crystal	space group	functional	remark	result
C3 Ge2 Sn5	R3m, rhombohedral	DFT (LDA)	-	volume of the conventional unit cell (hexagonal axes, Z = 3) 561.6 Å³
O4 Se2 Sr1 V2	P1, triclinic	DFT (r2SCAN)	-	volume of the conventional unit cell (18 atoms) 294.1 Å³; volume per atom 16.34 Å³
TiNbMoGa	P4mm	hybrid DFT (HSE06)	-	volume of the conventional unit cell 64.20 Å³; number of atoms in the cell 4; volume per atom 16.05 Å³
RbK3N4F2	Cm	hybrid DFT (HSE06)	-	volume of the conventional unit cell 394.7 Å³; number of atoms in the cell 20
Bi1 Sb1 Se3	R3m, rhombohedral	PBE+D3(BJ)	-	volume of the conventional unit cell (hexagonal axes, Z = 3) 407.9 Å³
CdHg2ZnTe2S2	Amm2	DFT-PBEsol	-	volume of the conventional unit cell 446.3 Å³; number of atoms in the cell 16
δ-Pd2Al3	P-3m1	DFT (r2SCAN)	-	volume of the conventional unit cell (Z = 1) 79.47 Å³
Cr1 Fe1 O3	R3c, rhombohedral	r²SCAN+U	-	volume of the conventional unit cell (hexagonal axes, 30 atoms) 297.6 Å³; volume per atom 9.920 Å³
Ni1 P1 S1	C2/c, monoclinic	DFT (r2SCAN)	-	volume of the conventional unit cell (Z = 8) 391.2 Å³
C1 Re2	P6₃/mmc, hexagonal	revPBE	-	volume of the conventional unit cell (6 atoms) 70.56 Å³; volume per atom 11.76 Å³
MgZr3	Cmcm	optB88-vdW	-	volume of the conventional unit cell 361.8 Å³; number of atoms in the cell 16
RuBiPb	Fdd2	DFT-PBEsol	-	volume of the conventional unit cell 1141 Å³; number of atoms in the cell 48; volume per atom 23.78 Å³
Cl3 I2 Nb1	Pmmn, orthorhombic	rev-vdW-DF2	-	volume of the conventional unit cell (12 atoms) 438.2 Å³
O6 Sc3 Y1	R3̄, rhombohedral	MACE-MPA-0 (machine-learned potential)	-	volume of the conventional unit cell (hexagonal axes) 406.2 Å³; number of atoms in the cell 30
Bi2 S1 Te2	R3m, rhombohedral	MACE-MPA-0+D3(BJ) (machine-learned potential)	-	volume of the conventional unit cell (hexagonal axes, Z = 3) 462.4 Å³
Br2 I2 In2 Pb1	C2/m, monoclinic	hybrid DFT (HSE06)	-	volume of the conventional unit cell (Z = 2) 563.4 Å³
Sb2O3	P321	r²SCAN+rVV10	-	volume of the conventional unit cell 109.8 Å³; number of formula units Z 1
Pd2 Pt1 Yb1	P4/mmm, tetragonal	DFT (r2SCAN)	doubtful: two programs disagree under PBEsol	volume of the conventional unit cell (4 atoms) 65.44 Å³
KBa2CaHf3TaO12	P1	DFT (r2SCAN)	-	volume of the conventional unit cell (Z = 1) 277.2 Å³; volume per atom 13.86 Å³
Ca2Pt2Sb	C2/c	DFT (r2SCAN)	-	volume of the conventional unit cell (Z = 4) 446.0 Å³
Ca1 O8 Re2	P3̄m1, trigonal	DFT (LDA)	doubtful: it relaxed to a cell whose proportions differ from the given one's by over 8%	volume of the conventional unit cell (Z = 1) 159.5 Å³
Al2PAs	P-4m2	DFT-PBE	-	volume of the conventional unit cell 88.60 Å³; number of atoms in the cell 4
Al4 N5 Y1	C2/m, monoclinic	PET-OMat-S (machine-learned potential)	-	volume of the conventional unit cell 198.7 Å³; number of formula units Z 2
chalcopyrite ZnSnN2	I-42d	hybrid DFT (HSE06)	-	volume of the conventional unit cell (Z = 4) 215.5 Å³